Calculated properties

| Crystal | Symmetry | Case | Method | Remark | Energy of formation [eV/atom] | measured |
|---|---|---|---|---|---|---|
| CsTaO(OH)4 | Imm2 | - | DFT-r2SCAN | - | -1.88 | - |
| YCu2Al | Fm-3m | - | DFT-r2SCAN | - | -0.36 | - |
| Pt2Zn | I4/mmm | - | DFT-r2SCAN | - | -0.44 | - |
| KLiSi2O5 | P2_1 | - | DFT-r2SCAN | - | -2.79 | - |
| ordered Ta0.5Nb0.5N | P-6m2 | - | MACE-MPA-0 (machine-learned potential) | - | -1.09 | - |
| KSi2N3 | C2 | NM calculation | r2SCAN+rVV10 | - | -1.10 | - |
| ordered Ti0.5Zr0.5C | I4_1/amd | - | DFT-PBEsol | - | -0.85 | - |
| La9Sn3C2 | P-3m1 | - | DFT-PBEsol | - | -0.51 | - |
| LaPdAs | P6_3/mmc | - | r2SCAN+rVV10 | - | -1.40 | - |
| CaPd2Bi2 | P4/nmm | - | DFT-r2SCAN | - | -0.54 | - |
| MnAlSi | I4mm | - | DFT-PBE | - | -0.39 | - |
| HfWO5 | Pmn2_1 | - | DFT-r2SCAN | - | -2.81 | - |
| Rh8P3 | Pm-3m | - | DFT-r2SCAN | - | -0.45 | - |
| YCoSn | Pnma | - | DFT-PBEsol | - | -0.55 | - |
| LaZnSbO | P4/nmm | - | r2SCAN+rVV10 | - | -1.96 | - |
| rock-salt sodium iodide | - | - | DFT-PBE | - | -1.28 | formation enthalpy = -288 kJ/mol (298 K) |
| K2MgF4 | I4/mmm | - | DFT-r2SCAN | - | -3.40 | - |
| Cs2LiInF6 | R-3m | - | DFT-r2SCAN | - | -3.00 | - |
| MnO(SO4)·H2O | C2/m | - | DFT-r2SCAN | - | -1.39 | - |
| Ti2CuAl | I4/mmm | - | DFT-PBE | doubtful: it includes the strain energy of another functional's geometry | -0.25 | - |
| MgPdO2 | R-3m | - | DFT (LDA) | doubtful: it includes the strain energy of another functional's geometry | -1.54 | - |
| Cr4Be3 | P6/mmm | - | DFT-PBE | - | -0.04 | - |
| KLaSiS4 | P2_1 | - | DFT-r2SCAN | - | -1.70 | - |
| Re2O5(SO4)2 | Pbcm | - | r2SCAN+rVV10 | - | -1.48 | - |